formula & symmetry & system & method & remark & result \\
\hline
wurtzite gallium(III) arsenide & - & arsenic antisite on the gallium site (AsGa) & HSE06 & further charges may be stable & E(+1/+2) - E$_{VBM}$ 0.37 eV; E$_{CBM}$ - E(+1/+2) 0.98 eV; E(0/+1) - E$_{VBM}$ 0.73 eV; donor ionization energy (0/+1) 0.61 eV \\
monoclinic RbK₂US₄ & P2/m & - & HSE06 & - & theoretical E$_g$^dir 2.31 eV \\
cinnabar (HgS) & P3221 & Si substituting for Hg, 1 in 12 & LAK & doubtful: it includes the strain energy of another functional's geometry & energy of substitution 1.74 eV \\
CaTi$_2$O$_4$ & Cmcm & - & r2SCAN & - & formation energy from the elements -3.23 eV/atom \\
Ni3Sn-type La$_3$Al & - & - & r2SCAN & - & absorption cross section per particle volume (C$_{abs}$/V) for a small sphere immersed in water, 400 to 700 nm 14 μm²/μm³; absorption cross section per particle volume (C$_{abs}$/V) for a small sphere immersed in water, 700 to 1350 nm 3.7 μm²/μm³ \\
Be$_2$PdBr$_4$Cl$_2$ & C2/m & - & optB86b-vdW & - & inter-chain binding energy per unit length 131 meV/Å; energy of the isolated chain relative to the most stable bulk phase 151 meV/Å \\
Y$_3$Mg$_3$Pd$_2$Cu & P$\bar{6}$2m & - & r2SCAN & - & V$_{zz}$ at the Y nucleus 3.25 ×10²¹ V/m²; yttrium electric field gradient (EFG) asymmetry parameter 0.55; V$_{zz}$ at the Mg nucleus -0.23 ×10²¹ V/m²; magnesium electric field gradient (EFG) asymmetry parameter 0.03; Mg quadrupolar coupling magnitude 1.09 MHz; highest-frequency Mg NQR line 0.327 MHz \\
CdPb$_3$S$_3$Se & R3m & - & HSE06 & - & theoretical bandgap energy 1.09 eV \\
InAs0.3125P0.6875/Hg0.0625Cd0.9375S on InP(110) & - & - & HSE06 with spin–orbit coupling & this method failed a lab check: barrier for electrons & conduction-band offset (Hg$_{0.0625}$Cd$_{0.9375}$S minus InAs$_{0.3125}$P$_{0.6875}$) -0.148 eV \\
Ca$_3$Ir$_2$Ge$_3$ & Cmcm & - & r2SCAN & - & R at λ = 450 nm 43 %; R at λ = 550 nm 44 %; R at λ = 633 nm 47 %; R at λ = 650 nm 47 % \\
YRuIrSi$_2$ & I$\bar{4}$m2 & neutral yttrium-site vacancy (VY), 25-atom cell, from the pure elements & rev-vdW-DF2 & doubtful: it includes the strain energy of another functional's geometry & ΔE$_f$ 5.12 eV \\
ScRh$_3$Al$_2$ & P$\bar{3}$m1 & - & r2SCAN & - & R at λ = 450 nm 37 %; R at λ = 550 nm 49 %; R at λ = 633 nm 56 %; R at λ = 650 nm 56 % \\